Computed values

1. trigonal Cu-Al compound Cu<sub>2</sub>Al<sub>3</sub> in P-3m1: DFT (r2SCAN) volume 14.5 A^3/atom
2. tetragonal iron palladium telluride (Fe<sub>4</sub>Pd<sub>15</sub>Te) in P4/mmm: DFT (r2SCAN) volume 14.9 A^3/atom
3. rhombohedral cesium rubidium mercury bromide (CsRb<sub>3</sub>Hg<sub>4</sub>Br<sub>12</sub>) in R32: r²SCAN+rVV10 volume 46.4 A^3/atom
4. cubic spinel Ge<sub>3</sub>N<sub>4</sub>: mBEEF volume 9.8 A^3/atom
5. hexagonal Hf-Pd-Ga compound Hf<sub>6</sub>PdGa<sub>2</sub> in P-62m: PET-OMat-S (machine-learned potential) volume 20.0 A^3/atom
6. orthorhombic Fe-Co-Ni-Ir compound Fe<sub>2</sub>CoNi<sub>2</sub>Ir<sub>7</sub> in Cmmm, (1+1) SL: MACE-MPA-0 (machine-learned potential) volume 13.3 A^3/atom
7. rhombohedral Y<sub>8</sub>GeAs<sub>3</sub>Se<sub>4</sub> in R-3m: DFT (r2SCAN) volume 24.5 A^3/atom
8. Ag3PSe4 in Pmn21, -1.5% biaxial strain in the (001) plane: DFT (PBEsol) volume 22.9 A^3/atom